Computed values

* a-Ga0.32Sn0.3Zn0.21Zr0.17Ox: r2SCAN+rVV10 (remark: a learned potential made the glass) constant-volume specific heat (harmonic approximation, 500 K) 0.518 kJ/(kg K), constant-volume specific heat (harmonic approximation, 600 K) 0.535 kJ/(kg K)
* a-Zn0.58Ga0.24Mg0.18Ox: r2SCAN+rVV10 (remark: a learned potential made the glass) constant-volume specific heat (harmonic approximation, 100 K) 0.237 kJ/(kg K), constant-volume specific heat (harmonic approximation, 150 K) 0.346 kJ/(kg K), constant-volume specific heat (harmonic approximation, 200 K) 0.430 kJ/(kg K), constant-volume specific heat (harmonic approximation, 250 K) 0.491 kJ/(kg K), constant-volume specific heat (harmonic approximation, 300 K) 0.536 kJ/(kg K), constant-volume specific heat (harmonic approximation, 400 K) 0.591 kJ/(kg K)
* amorphous Fe70B30: DFT-r2SCAN (remark: a learned potential made the glass) constant-volume specific heat (harmonic approximation, 500 K) 0.546 kJ/(kg K), constant-volume specific heat (harmonic approximation, 600 K) 0.558 kJ/(kg K)
* amorphous C74H26 at 1.792 g/cm³: r2SCAN+rVV10 (remark: a learned potential made the glass) constant-volume specific heat (harmonic approximation, 500 K) 1.51 kJ/(kg K), constant-volume specific heat (harmonic approximation, 600 K) 1.72 kJ/(kg K)